crystal & space group & system & method & Drude plasma energy ħω_p [eV] \\
\hline
LiSrPo3 & Cmcm & - & r²SCAN+rVV10, from the optical spectrum & 5.92 \\
Cu3GaS4 & I-42m & - & r²SCAN, from the optical spectrum & 3.59 \\
Sr2Zn3 & Immm & wavelength: 555, thickness: 10 & PBEsol, from the optical spectrum & 3.82 \\
SrCu2Si2 & I4/mmm & - & r²SCAN, from the optical spectrum & 5.82 \\
NaBaPo3 & Cmcm & - & r²SCAN+rVV10, from the optical spectrum & 4.81 \\
HfGeS & P4/nmm & - & r²SCAN+rVV10, from the optical spectrum & 3.22 \\
BaSr2Cu6Al3 & P-3m1 & - & r²SCAN, from the optical spectrum & 5.31 \\
Pd3Ga5Si & Imm2 & - & r²SCAN, from the optical spectrum & 6.20 \\
Y3Ge2S3 & I4/mmm & - & r²SCAN+rVV10, from the optical spectrum & 4.57 \\
SrCaInN & P4/nmm & - & r²SCAN+rVV10, from the optical spectrum & 3.42 \\
BaCo2P2 & I4/mmm & - & r²SCAN, from the optical spectrum & 4.28 \\
MgAuGa4 & I4/mcm & wavelength: 633, thickness: 10 & PBEsol, from the optical spectrum & 5.31 \\
Li2HgIn2 & I4/mmm & - & r²SCAN+rVV10, from the optical spectrum & 7.06 \\
Sr2ZnSiC6 & P-6m2 & - & r²SCAN, from the optical spectrum & 3.68 \\
HgCd2 & I4/mmm & - & r²SCAN+rVV10, from the optical spectrum & 8.08 \\
PtSbTe & P213 & - & r²SCAN, from the optical spectrum & 3.97 \\